Computed values

r2SCAN+rVV10 run on amorphous (In2O3)0.449(ZnO)0.362(SiO2)0.188 (remark: a learned potential made the glass) finished: S_vib at T = 300 K = 2.60 k_B per atom, zero point energy E_ZP = 65.9 meV/atom
r2SCAN+rVV10 run on amorphous Si15Te50S35 (at.%) (remark: a learned potential made the glass; the alloy has partly unmixed) finished: S_vib at T = 300 K = 4.75 k_B per atom, zero point energy E_ZP = 34.7 meV/atom
r2SCAN run on amorphous Fe72W8B20 (at.%) (remark: a learned potential made the glass) finished: S_vib at T = 300 K = 3.07 k_B per atom, zero point energy E_ZP = 48.4 meV/atom
r2SCAN+rVV10 run on amorphous (Y2O3)0.379(HfO2)0.276(ZrO2)0.276(SiO2)0.069 (remark: a learned potential made the glass) finished: S_vib at T = 300 K = 2.47 k_B per atom, zero point energy E_ZP = 64.8 meV/atom
r2SCAN+rVV10 run on amorphous (In2O3)0.333(HfO2)0.32(ZnO)0.187(SnO2)0.16 (remark: a learned potential made the glass) finished: S_vib at T = 300 K = 2.66 k_B per atom, zero point energy E_ZP = 62.2 meV/atom
r2SCAN run on amorphous Fe67Ta6B27 (at.%) (remark: a learned potential made the glass) finished: S_vib at T = 300 K = 2.87 k_B per atom, zero point energy E_ZP = 52.8 meV/atom
r2SCAN+rVV10 run on amorphous Al67Y33 oxide (remark: a learned potential made the glass) finished: S_vib at T = 300 K = 1.94 k_B per atom, zero point energy E_ZP = 80.8 meV/atom
r2SCAN+rVV10 run on amorphous O58.33In16.67Ga16.67Zn8.33 (remark: a learned potential made the glass) finished: S_vib at T = 300 K = 2.59 k_B per atom, zero point energy E_ZP = 63.9 meV/atom
r2SCAN+rVV10 run on amorphous Si0.76B0.24O0.55N0.89 (remark: a learned potential made the glass) finished: S_vib at T = 300 K = 1.27 k_B per atom, zero point energy E_ZP = 116 meV/atom
r2SCAN+rVV10 run on amorphous (SiO2)0.824(Al2O3)0.176 (remark: a learned potential made the glass) finished: S_vib at T = 300 K = 1.71 k_B per atom, zero point energy E_ZP = 101 meV/atom
r2SCAN run on amorphous Zr75Ni25 (remark: a learned potential made the glass) finished: S_vib at T = 300 K = 4.61 k_B per atom, zero point energy E_ZP = 25.5 meV/atom
r2SCAN+rVV10 run on amorphous Si0.87B0.13O0.65N0.86 (remark: a learned potential made the glass) finished: S_vib at T = 300 K = 1.31 k_B per atom, zero point energy E_ZP = 112 meV/atom
r2SCAN+rVV10 run on amorphous (HfO2)0.737(ZrO2)0.211(Al2O3)0.053 (remark: a learned potential made the glass) finished: S_vib at T = 300 K = 2.32 k_B per atom, zero point energy E_ZP = 69.8 meV/atom
r2SCAN+rVV10 run on amorphous C64Si22N14 (density 2.626 g/cm³) (remark: a learned potential made the glass) finished: S_vib at T = 300 K = 0.971 k_B per atom, zero point energy E_ZP = 135 meV/atom
r2SCAN+rVV10 run on amorphous Ge35Sb35Se30 (at.%) (remark: a learned potential made the glass) finished: S_vib at T = 300 K = 5.04 k_B per atom, zero point energy E_ZP = 24.4 meV/atom
r2SCAN+rVV10 run on amorphous Si76N24 (density 2.463 g/cm³) (remark: a learned potential made the glass) finished: S_vib at T = 300 K = 1.96 k_B per atom, zero point energy E_ZP = 78.2 meV/atom
r2SCAN+rVV10 run on amorphous SnO2–In2O3–Ga2O3 (77.3 mol% SnO2, 14.7 mol% In2O3, 8 mol% Ga2O3) (remark: a learned potential made the glass) finished: S_vib at T = 300 K = 2.42 k_B per atom, zero point energy E_ZP = 67.4 meV/atom
r2SCAN run on amorphous Fe56Co25Zr5B14 (at.%) (remark: a learned potential made the glass) finished: S_vib at T = 300 K = 3.21 k_B per atom, zero point energy E_ZP = 44.4 meV/atom
r2SCAN+rVV10 run on amorphous (SnO2)0.86(In2O3)0.075(SiO2)0.065 (remark: a learned potential made the glass) finished: S_vib at T = 300 K = 2.38 k_B per atom, zero point energy E_ZP = 69.9 meV/atom
r2SCAN+rVV10 run on amorphous Sn79Ge16Ga5 oxide (remark: a learned potential made the glass) finished: S_vib at T = 300 K = 2.32 k_B per atom, zero point energy E_ZP = 70.7 meV/atom
r2SCAN+rVV10 run on amorphous (SiO2)0.824(Y2O3)0.094(B2O3)0.082 (remark: a learned potential made the glass) finished: S_vib at T = 300 K = 1.83 k_B per atom, zero point energy E_ZP = 101 meV/atom
r2SCAN+rVV10 run on amorphous (ZrO2)0.438(HfO2)0.26(TiO2)0.26(Ta2O5)0.042 (remark: a learned potential made the glass) finished: S_vib at T = 300 K = 2.25 k_B per atom, zero point energy E_ZP = 70.5 meV/atom
r2SCAN+rVV10 run on amorphous Zr94Hf6 oxide (remark: a learned potential made the glass) finished: S_vib at T = 300 K = 2.26 k_B per atom, zero point energy E_ZP = 68.2 meV/atom
r2SCAN+rVV10 run on amorphous Al0.76Ba0.12Sr0.12O0.82N0.37 (remark: a learned potential made the glass) finished: S_vib at T = 300 K = 2.00 k_B per atom, zero point energy E_ZP = 81.9 meV/atom